Computed values

SnGe2F8 [C2/m], electrons; HSE06 + SOC; S (300 K, doping 1e+18 cm⁻³) -640 μV K⁻¹; S (300 K, doping 1e+19 cm⁻³) -442 μV K⁻¹; S (300 K, doping 1e+20 cm⁻³) -244 μV K⁻¹; S (300 K, doping 1e+21 cm⁻³) -66 μV K⁻¹
monoclinic CdAg2SiTeS3 [Cm], CB electrons; r2SCAN + SOC; S (300 K, doping 1e+18 cm⁻³) -285 μV K⁻¹; S (300 K, doping 1e+19 cm⁻³) -115 μV K⁻¹; S (300 K, doping 1e+20 cm⁻³) -32 μV K⁻¹
triclinic MoSb2O6 [P-1], holes; r2SCAN + SOC; S (300 K, doping 1e+18 cm⁻³) 640 μV K⁻¹; S (300 K, doping 1e+19 cm⁻³) 442 μV K⁻¹; S (300 K, doping 1e+20 cm⁻³) 246 μV K⁻¹; S (300 K, doping 1e+21 cm⁻³) 68 μV K⁻¹
monoclinic Bi5LaO9 [Cm], holes; HSE06 + SOC; S (300 K, doping 1e+18 cm⁻³) 698 μV K⁻¹; S (300 K, doping 1e+19 cm⁻³) 499 μV K⁻¹; S (300 K, doping 1e+20 cm⁻³) 299 μV K⁻¹; S (300 K, doping 1e+21 cm⁻³) 81 μV K⁻¹
Ca4Bi2O [I4/mmm], electrons; HSE06 + SOC; S (300 K, doping 1e+18 cm⁻³) -338 μV K⁻¹; S (300 K, doping 1e+19 cm⁻³) -157 μV K⁻¹; S (300 K, doping 1e+20 cm⁻³) -46 μV K⁻¹
La2Ti2O7 [Cmc21], holes; HSE06 + SOC; S (300 K, doping 1e+18 cm⁻³) 702 μV K⁻¹; S (300 K, doping 1e+19 cm⁻³) 504 μV K⁻¹; S (300 K, doping 1e+20 cm⁻³) 305 μV K⁻¹; S (300 K, doping 1e+21 cm⁻³) 109 μV K⁻¹
hexagonal GaSr3N3 [P63/m], CB electrons; HSE06 + SOC; S (300 K, doping 1e+18 cm⁻³) -320 μV K⁻¹; S (300 K, doping 1e+19 cm⁻³) -141 μV K⁻¹; S (300 K, doping 1e+20 cm⁻³) -38 μV K⁻¹
monoclinic TeSeO [P21/m], CB electrons; HSE06 + SOC; S (300 K, doping 1e+18 cm⁻³) -435 μV K⁻¹; S (300 K, doping 1e+19 cm⁻³) -243 μV K⁻¹; S (300 K, doping 1e+20 cm⁻³) -97 μV K⁻¹; S (300 K, doping 1e+21 cm⁻³) -40 μV K⁻¹
triclinic TiHfO4 [P1], CB electrons; HSE06 + SOC (remark: The electrons are so heavy that they may hop rather than move in bands, which the calculation assumes); S (300 K, doping 1e+18 cm⁻³) -718 μV K⁻¹; S (300 K, doping 1e+19 cm⁻³) -520 μV K⁻¹; S (300 K, doping 1e+20 cm⁻³) -321 μV K⁻¹; S (300 K, doping 1e+21 cm⁻³) -120 μV K⁻¹
Ca2YNbO6 [P21/c], holes; HSE06 + SOC; S (300 K, doping 1e+18 cm⁻³) 768 μV K⁻¹; S (300 K, doping 1e+19 cm⁻³) 569 μV K⁻¹; S (300 K, doping 1e+20 cm⁻³) 372 μV K⁻¹; S (300 K, doping 1e+21 cm⁻³) 179 μV K⁻¹
orthorhombic Y2Se2S [Cmcm], holes; r2SCAN + SOC (remark: The undoped crystal's own electrons and holes change the coefficient by 10 μV/K or more up to 10¹⁸ per cm³ at 900 K, and the second set's often at heavier doping and lower temperature too. Those values hang on the gap, and on giving electrons and holes the same relaxation time. r2SCAN usually makes a gap too narrow. HSE06 gives these bands a gap of 1.27 eV); S (300 K, doping 1e+18 cm⁻³) 433 μV K⁻¹; S (300 K, doping 1e+19 cm⁻³) 241 μV K⁻¹; S (300 K, doping 1e+20 cm⁻³) 90 μV K⁻¹
monoclinic SnAg2BaSe2S2 [C2], CB electrons; HSE06 + SOC; S (300 K, doping 1e+18 cm⁻³) -335 μV K⁻¹; S (300 K, doping 1e+19 cm⁻³) -154 μV K⁻¹; S (300 K, doping 1e+20 cm⁻³) -43 μV K⁻¹
trigonal Au7P10I [P-31m], CB electrons; HSE06 + SOC; S (300 K, doping 1e+18 cm⁻³) -398 μV K⁻¹; S (300 K, doping 1e+19 cm⁻³) -204 μV K⁻¹; S (300 K, doping 1e+20 cm⁻³) -53 μV K⁻¹
tetragonal Cd2GeSiAs4 [I-4], CB electrons; HSE06 + SOC; S (300 K, doping 1e+18 cm⁻³) -165 μV K⁻¹; S (300 K, doping 1e+19 cm⁻³) -53 μV K⁻¹; S (300 K, doping 1e+20 cm⁻³) -49 μV K⁻¹
monoclinic SnY2Te4 [C2/m], CB electrons; HSE06 + SOC; S (300 K, doping 1e+18 cm⁻³) -483 μV K⁻¹; S (300 K, doping 1e+19 cm⁻³) -292 μV K⁻¹; S (300 K, doping 1e+20 cm⁻³) -134 μV K⁻¹; S (300 K, doping 1e+21 cm⁻³) -27 μV K⁻¹
Cu2MgTiSe4 [I-42m], electrons; r2SCAN + SOC (remark: The undoped crystal's own electrons and holes change the coefficient by 10 μV/K or more up to 10¹⁹ per cm³ at 900 K, and the second set's often at heavier doping and lower temperature too. Those values hang on the gap, and on giving electrons and holes the same relaxation time. r2SCAN usually makes a gap too narrow. HSE06 gives these bands a gap of 1.71 eV); S (300 K, doping 1e+18 cm⁻³) -516 μV K⁻¹; S (300 K, doping 1e+19 cm⁻³) -323 μV K⁻¹; S (300 K, doping 1e+20 cm⁻³) -162 μV K⁻¹; S (300 K, doping 1e+21 cm⁻³) -59 μV K⁻¹
hexagonal Nb4SrO11 [P6322], holes; HSE06 + SOC; S (300 K, doping 1e+18 cm⁻³) 614 μV K⁻¹; S (300 K, doping 1e+19 cm⁻³) 418 μV K⁻¹; S (300 K, doping 1e+20 cm⁻³) 245 μV K⁻¹; S (300 K, doping 1e+21 cm⁻³) 136 μV K⁻¹
tetragonal BiOS [I4/mmm], holes; r2SCAN + SOC (remark: The undoped crystal's own electrons and holes change the coefficient by 10 μV/K or more up to 10¹⁹ per cm³ at 600 K and up to 10²⁰ at 900 K, and the second set's often at heavier doping and lower temperature too. Those values hang on the gap, and on giving electrons and holes the same relaxation time. r2SCAN usually makes a gap too narrow. HSE06 gives these bands a gap of 0.92 eV); S (300 K, doping 1e+18 cm⁻³) 667 μV K⁻¹; S (300 K, doping 1e+19 cm⁻³) 469 μV K⁻¹; S (300 K, doping 1e+20 cm⁻³) 273 μV K⁻¹; S (300 K, doping 1e+21 cm⁻³) 92 μV K⁻¹
β-Mg2P2O7 [C2/m], electrons; r2SCAN + SOC; S (300 K, doping 1e+18 cm⁻³) -397 μV K⁻¹; S (300 K, doping 1e+19 cm⁻³) -207 μV K⁻¹; S (300 K, doping 1e+20 cm⁻³) -65 μV K⁻¹
tetragonal Rb2TeBr6 [I4/m], electrons; HSE06 + SOC; S (300 K, doping 1e+18 cm⁻³) -522 μV K⁻¹; S (300 K, doping 1e+19 cm⁻³) -326 μV K⁻¹; S (300 K, doping 1e+20 cm⁻³) -146 μV K⁻¹; S (300 K, doping 1e+21 cm⁻³) -40 μV K⁻¹
trigonal CaSiTeO6 [P312], holes; r2SCAN + SOC (remark: The holes are so heavy that they may hop rather than move in bands, which the calculation assumes); S (300 K, doping 1e+18 cm⁻³) 817 μV K⁻¹; S (300 K, doping 1e+19 cm⁻³) 618 μV K⁻¹; S (300 K, doping 1e+20 cm⁻³) 420 μV K⁻¹; S (300 K, doping 1e+21 cm⁻³) 225 μV K⁻¹
SmAuSn [P63mc], electrons; HSE06; S (300 K, doping 1e+18 cm⁻³) -17 μV K⁻¹; S (300 K, doping 1e+19 cm⁻³) -17 μV K⁻¹; S (300 K, doping 1e+20 cm⁻³) -20 μV K⁻¹; S (300 K, doping 1e+21 cm⁻³) -30 μV K⁻¹
high-BaSi2O5, CB electrons; r2SCAN + SOC; S (300 K, doping 1e+18 cm⁻³) -400 μV K⁻¹; S (300 K, doping 1e+19 cm⁻³) -209 μV K⁻¹
tetragonal InZn2AgS4 [I-42m], holes; HSE06 + SOC; S (300 K, doping 1e+18 cm⁻³) 565 μV K⁻¹; S (300 K, doping 1e+19 cm⁻³) 368 μV K⁻¹; S (300 K, doping 1e+20 cm⁻³) 186 μV K⁻¹; S (300 K, doping 1e+21 cm⁻³) 76 μV K⁻¹